First-principles data

RhPd$_{14}$Sb (Amm2, No. 38)
functional: r²SCAN
formation energy relative to the convex hull: 40 meV per atom
cohesive energy (E$_{coh}$): 4.17 eV/atom
electronic density of states at the Fermi level N(E$_{F}$): 1.20 per eV per atom
γ$_{bare}$: 45.1 mJ/(mol K²)
ρ: 11.72 g cm⁻³
formation energy with SOC: -0.079 eV/atom

ScPd$_{4}$Ga$_{3}$ (R$\bar{3}$m, No. 166)
functional: r²SCAN
formation energy relative to the convex hull: 55 meV per atom
cohesive energy (E$_{coh}$): 4.35 eV/atom
electronic density of states at the Fermi level N(E$_{F}$): 0.38 per eV per atom
γ$_{bare}$: 7.20 mJ/(mol K²)
ρ: 9.24 g cm⁻³

Mg$_{2}$IrAu (P4/mmm, No. 123)
functional: r²SCAN
formation energy relative to the convex hull: 0.0 meV per atom
cohesive energy (E$_{coh}$): 4.00 eV/atom
electronic density of states at the Fermi level N(E$_{F}$): 0.21 per eV per atom
γ$_{bare}$: 1.96 mJ/(mol K²)
ρ: 11.45 g cm⁻³
formation energy with SOC: -0.501 eV/atom

La$_{3}$Co$_{2}$In$_{3}$ (C2/m, No. 12)
functional: r²SCAN
formation energy relative to the convex hull: 91 meV per atom
cohesive energy (E$_{coh}$): 3.96 eV/atom
electronic density of states at the Fermi level N(E$_{F}$): 0.51 per eV per atom
γ$_{bare}$: 9.68 mJ/(mol K²)
ρ: 7.49 g cm⁻³